Computed values

Formula & Space group & Case & Method & Remark & Result \\
\hline
InGaZnO₄ & P2/m & vacancy–Sn defect pair (VIn–SnIn), alloy with ordered site occupancy & PBE0 & the host may rearrange around Sn_In–v_In(+1) & transition level above valence band (+1/-1) 1.38 eV \\
Ga₅As₃S₃ & Pmm2 & interstitial H atom (Hᵢ) & DD-RSH-CAM & - & transition level above valence band (+1/-1) 1.83 eV; transition level below conduction band (+1/-1) 0.15 eV \\